Calculated properties

Cu<sub>2</sub>ZnGeTeS<sub>3</sub> (Cm, monoclinic); phonons at Γ and the response to a field (r²SCAN); static permittivity, as AMSET was given it 12.2; polar phonon's effective energy 32 meV